Simulation summary

PBE gives In3Al2NSb4 in R3m a conventional cell volume (hexagonal axes, Z = 3) of 904.6 Å³.
rVV10 predicts that PtGeSe2Te2 in P-1 has a cell volume of 300.5 Å³ and a number of formula units Z of 2.
PBEsol predicts that β-MgMoO4 in C2/m has a conventional cell volume (48 atoms) of 644.2 Å³ and a volume per atom of 13.42 Å³.
MACE-MPA-0 (machine-learned potential) predicts that Al2Ge2O7 in Fd-3m has a unit-cell volume of 828.9 Å³ and a number of formula units Z of 8.